Computed values

Ga4Ru5Cr (P4/mmm, No. 123) by DFT-r2SCAN -> total spin moment 0.00 μB per formula unit
SnHfPt2 (P63/mmc, No. 194) by DFT-r2SCAN -> total spin moment 0.00 μB per formula unit
Nb3MoCo8 (P-4m2) by DFT-PBEsol -> total spin moment 0.00 μB per formula unit
YCCl (C2/m, No. 12) by DFT-PBE -> total spin moment 0.00 μB per formula unit
Pd2Rh3Fe2 (Cmmm, No. 65) by DFT-r2SCAN -> total spin moment 0.00 μB per formula unit
Ni3FeLa2As4 (P-4m2, No. 115) by DFT-r2SCAN -> total spin moment 0.00 μB per formula unit
FeMn2Si (P4/mmm, No. 123) by PBEsol+SOC (remark: another spin order may be lower) -> total spin moment 3.04 μB per formula unit
Cd2BeO3 (Cmc21) by DFT-HSE06 -> total spin moment 0.00 μB per formula unit
VNaS2 (P-3m1, No. 164) by AM05 (remark: another spin order may be lower) -> total spin moment 2.00 μB per formula unit
Fe7Mn2Si3 (P-3m1, No. 164) by DFT-r2SCAN -> total spin moment 0.00 μB per formula unit
Ga2Pt2Ba5O5 (I4/mmm, No. 139) by DFT-r2SCAN -> total spin moment 0.00 μB per formula unit
Ir3TiZr4Sc2 (P4/mbm, No. 127) by DFT-r2SCAN -> total spin moment 0.00 μB per formula unit
Ni2TiSc (Fm-3m, No. 225) by DFT-r2SCAN -> total spin moment 0.00 μB per formula unit
rock-salt chromium nitride (Fm-3m, No. 225) by DFT-PBEsol (remark: not the ground state) -> total spin moment 1.87 μB per formula unit
ScMnNi4 (F-43m) by WC -> total spin moment 5.37 μB per formula unit
BeNi2Si (Fm-3m, No. 225) by DFT-r2SCAN -> total spin moment 0.00 μB per formula unit
Ni2PdPtFe2 (P4/mmm, No. 123) by rev-vdW-DF2 (remark: another spin order may be lower) -> total spin moment 7.36 μB per formula unit
CuC4N2H4Cl2 (C2/m, No. 12) by vdW-DF (remark: other calculations of this phase find no net moment) -> total spin moment 1.00 μB per formula unit
Ba2AcAu3Si3 (P63/mmc) by r2SCAN+rVV10 -> total spin moment 0.00 μB per formula unit
Ni2PdCo3 (P4/mmm, No. 123) by HISS (remark: another spin order may be lower) -> total spin moment 7.70 μB per formula unit
Ni6MgCaC2 (Fm-3m, No. 225) by DFT-PBE -> total spin moment 0.43 μB per formula unit
full-Heusler TiFe2Si by r2SCAN+rVV10 -> total spin moment 0.00 μB per formula unit
AlZrTe (P4/nmm) by r2SCAN+rVV10 -> total spin moment 0.00 μB per formula unit
KLaRu2O6 (P4/mmm) by DFT (LDA) -> total spin moment 0.00 μB per formula unit
Ti2LuLiO6 (Pmc21, No. 26) by DFT-r2SCAN -> total spin moment 0.00 μB per formula unit
cesium bismuth bromide (R32, No. 155) by r2SCAN+rVV10 -> total spin moment 0.00 μB per formula unit
rubidium hydroxide (P4mm, No. 99) by r2SCAN+rVV10 -> total spin moment 0.00 μB per formula unit
NiSe (Cmcm) by DFT-r2SCAN -> total spin moment 0.00 μB per formula unit
AlPd2Y (P63/mmc, No. 194) by DFT-r2SCAN -> total spin moment 0.00 μB per formula unit
Li2MnF6 (P-421m) by PBE+U (remark: another spin order may be lower) -> total spin moment 3.00 μB per formula unit
Au2PtBa2 (Cmcm, No. 63) by DFT-r2SCAN -> total spin moment 0.00 μB per formula unit
SnMn6GeC2 (P4/mmm, No. 123) by DFT-r2SCAN (remark: another spin order may be lower) -> total spin moment 16.31 μB per formula unit